According to HSE06, Cs2RbCr2Cl7 (space group I4/mmm) has a theoretical band-gap energy of 0.5 eV. According to r2SCAN, RbHgRhF6 (space group P312) has a theoretical band-gap energy of 2.0 eV. At the r2SCAN level, CeAgGe (space group P63mc) shows a theoretical band-gap energy of 0.1 eV. At the vdW-DF2 level, ScIr2Co (space group P4/mmm) shows a theoretical band-gap energy of 0.0 eV. At the HSE06 level, La2Ir3AuSi4 (space group P-4m2) shows a theoretical band-gap energy of 0.0 eV. According to HISS, Ca4Pt (space group Pm-3m) (on the lattice of Ca4Ni) has a theoretical band-gap energy of 0.0 eV. According to BEEF-vdW, V2MoZn (space group Immm) has a theoretical band-gap energy of 0.0 eV. At the HSE06 level, MgGaBi (space group P3m1) shows a theoretical band-gap energy of 0.0 eV. According to HSE06, GaAl3N2Sb2 (space group Cmm2) has a theoretical band-gap energy of 0.0 eV. According to PBEsol, TaAuCoCd (space group I-4m2) has a theoretical band-gap energy of 0.0 eV. According to HSE06, ScBiO4 (space group P2/c) has a theoretical band-gap energy of 2.6 eV. According to HSE06, CH3NH3F (space group R3m) has a theoretical band-gap energy of 8.0 eV. At the PBE0 level, NaPrO2 (space group I41/amd) shows a theoretical band-gap energy of 3.6 eV. According to r²SCAN+rVV10, C12H20N6O8S2Zn (space group C2/m) has a theoretical band-gap energy of 2.3 eV. At the N12 level, SbNO (space group Cc) shows a theoretical band-gap energy of 1.4 eV. At the HSE06 level, Ni5(Se2O5)2(HSeO3)2Cl4 (space group C2/c) shows a theoretical band-gap energy of 4.2 eV. According to rVV10, Hf2SnSe6 (space group P-3m1) has a theoretical band-gap energy of 0.3 eV. At the HSE06 level, Cu4PtO5 (space group P2/m) shows a theoretical band-gap energy of 0.0 eV. At the HSE06 level, Nd3Au3Bi4 (space group I-43d) (remark: 4f levels left out) shows a theoretical band-gap energy of 0.7 eV. At the HSE06 level, CdSb2O4 (space group C2/m) shows a theoretical band-gap energy of 3.4 eV. At the HSE06 level, Cu2Al6O5(BO3)4 (space group Cm) shows a theoretical band-gap energy of 4.1 eV. According to r2SCAN, Mg3TaIr4 (space group Im-3m) has a theoretical band-gap energy of 0.0 eV. According to HSE06, Na2IrTeO6 (space group R3) has a theoretical band-gap energy of 1.8 eV. According to HSE06, Sr2Fe(PO4)3 (space group C2/c) has a theoretical band-gap energy of 2.0 eV.